Simulation summary

formula & symmetry & case & theory & remark & specific surface energy [J/m^2] \\
\hline
KLi2SbTe4 & I-42m & (211) surface & r2SCAN+rVV10 & perhaps lowered by a distortion & 0.35 \\
ZrPtGa & Pnma & (201) surface & r2SCAN & - & 1.78 \\
Nd2NiIn & Cmcm & (101) surface, spin-unpolarized & PBEsol & - & 0.98 \\
Ti6Mn5Si & Pmmn & (011) surface, outermost layer Si, subsurface 2 Ti & r2SCAN & - & 2.09 \\
Mg(H2SO4)2(HSO4)2 & P21/c & (001) surface, ending in O over HO (out of HO2), H (out of HO2), O, O, half a plane of S, HO, 2 O (out of HO2), O (out of HO2) and Mg & r2SCAN+rVV10 & - & 0.42 \\
Fe2Co & P-3m1 & (01-12) surface & r2SCAN & - & 2.81 \\
Hf3TiIn & Cmcm & (110) surface, 8.1 Å slab & vdW-DF3-opt2 & doubtful: it includes the strain energy of another functional's geometry & 1.94 \\
Mn5Sc2S8 & I-4m2 & (112) surface & r2SCAN & - & 0.58 \\
HfTi6Sn4 & R-3m & (10-11) surface, 9.5 Å slab & HISS & doubtful: it includes the strain energy of another functional's geometry & 1.79 \\
SrCaCo(PO4)2 & P-1 & (010) surface, outermost layer O, subsurface O (out of PO), a half layer of O, P (out of PO) and Co & r2SCAN+U & - & 0.94 \\
Al2WO6 & P42/mnm & (211) surface & r2SCAN & - & 1.16 \\
Hg2CdTe2S & Cmc21 & (100) surface & r2SCAN+rVV10 & - & 0.23 \\
L10 PtZn & - & (001) surface, outermost layer a half layer of Zn, subsurface Pt & r2SCAN & - & 1.76 \\
La6Ru2Zn & C2/m & (010) surface, 10.5 Å slab & PBEsol & - & 0.86 \\
Rb2KGdI6 & C2 & (11-2) surface & r2SCAN+rVV10 & perhaps lowered by a distortion & 0.18 \\
CuAlS2 & R-3m & (01-12) surface & r2SCAN & - & 0.37 \\
Lu2ZnO4 & C2/m & (311) surface, outermost layer 2 Lu, subsurface ZnO4 & r2SCAN & - & 1.06 \\
Y2Co17 & R-3m & (10-11) surface, ending in half a plane of Co over YCo2 & r2SCAN & - & 2.03 \\
Sc2MgRh4Ge3 & P-4m2 & (102) surface & r2SCAN & perhaps lowered by a distortion & 1.25 \\
TlPtAsO6 & P312 & (11-20) surface, 7.6 Å film & PBEsol & - & 1.37 \\
KScO2 & P63/mmc & (11-20) surface, 6.4 Å slab & r2SCAN & - & 1.02 \\
Nd3WCr2B12 & Cmmm & (021) surface & r2SCAN & - & 2.44 \\
AcCdSbSe & Pmmn & (103) surface & r2SCAN+rVV10 & - & 0.69 \\
Hf2Nb2C3 & C2/m & (001) surface, outermost layer Nb, subsurface C & r2SCAN & - & 2.40 \\
CaSnI4 & C2/m & (40-1) surface & r2SCAN & - & 0.10 \\
Ti6In2O & C2/m & (100) surface & r2SCAN & - & 1.68 \\
Cd2HgSe2Te & Imm2 & (100) surface, 11.0 Å slab & HSE06 & - & 0.22 \\
HgCd2S3 & Cc & (010) surface & r2SCAN+rVV10 & - & 0.47 \\
Co2ZnSi & Fm-3m & (110) surface, 3.9 Å slab & MACE-MPA-0 (machine-learned potential) & - & 1.41 \\
CuZn2AlSe4 & I-42m & (101) surface & r2SCAN+rVV10 & - & 0.65 \\
Sr2ScO3F & P4/nmm & (100) surface, 6.0 Å slab & SOGGA & doubtful: it includes the strain energy of another functional's geometry & 0.88 \\
ullmannite-type IrSbSe & - & (211) surface & r2SCAN+rVV10 & may be polar & 1.72 \\